Computed values

r2SCAN+rVV10 predicts that K3Tl2PaSe6 [C2/m, monoclinic] has a cell volume V of 719.5 Å³ and a number of formula units Z of 2.
r²SCAN predicts that ScIn4 [I4/m, tetragonal] has a cell volume V (10 atoms) of 238.8 Å³.
PET-OMat-S (machine-learned potential) gives PbSn4S5 [I4/mmm, tetragonal] a cell volume V (Z = 2) of 508.8 Å³ and a volume per atom of 25.44 Å³.
r²SCAN predicts that AcMg2H7 [P41212, tetragonal] has a cell volume V (Z = 4) of 410.4 Å³.
r²SCAN predicts that Ra2GaSbO6 [Fm-3m, cubic] has a cell volume V of 548.0 Å³ and a number of formula units Z of 4.
PBEsol predicts that SrCaMg4Sb4 [C2/m, monoclinic] has a cell volume V of 576.2 Å³ and a number of formula units Z of 2.
PBEsol gives LiRuC2O6 [R-3] a cell volume V (hexagonal axes) of 274.3 Å³ and a number of atoms in the cell of 30.
r²SCAN predicts that Hf3BN2 [Immm, orthorhombic] has a cell volume V of 148.1 Å³, a number of atoms in the cell of 12 and a volume per atom of 12.34 Å³.
optB86b-vdW gives HfW2Si6 [C222, orthorhombic] a cell volume V of 257.9 Å³ and a number of formula units Z of 2.
vdW-DF2 gives In2Ga3As5 [Cm, monoclinic] a cell volume V of 569.7 Å³ and a number of formula units Z of 2.
r²SCAN predicts that La3FeIn3Ge2 [P-62m] has a cell volume V of 223.0 Å³ and a number of atoms in the cell of 9.
MS0 gives zinc-blende AlN a cell volume V of 83.37 Å³ and a number of formula units Z of 4.